According to r²SCAN, LuIr3B2 in P6/mmm has a unit cell volume (6 atoms) of 79.02 Å³. According to r2SCAN+rVV10, Na2Pb3NpSe6 in C2/m has a volume of the unit cell of 655.7 Å³ and a number of formula units Z of 2. According to GGA-PBEsol, cubic RuMo in Pm-3m, cubic has a volume of the unit cell of 29.12 Å³ and a number of atoms in the cell of 2. According to GGA-PBEsol, monoclinic Ga3Sb2P in Cm, monoclinic has a volume of the conventional unit cell of 304.9 Å³ and a number of atoms in the cell of 12. According to rev-vdW-DF2, monoclinic PtMo2VTe8 in P2/m, monoclinic has a conventional cell volume (Z = 1) of 311.3 Å³ and a volume per atom of 25.94 Å³. According to r2SCAN0, Ga2(BO3)F3 in R32 has a unit cell volume (hexagonal axes) of 251.1 Å³ and a number of formula units Z of 3. According to HSE, monoclinic Zn2PtPd3Ca4 in C2, monoclinic has a unit cell volume of 431.9 Å³ and a number of atoms in the cell of 20. At the HSE level, cubic AgCu4Y in F-43m, cubic shows a volume of the conventional unit cell (Z = 4) of 368.9 Å³.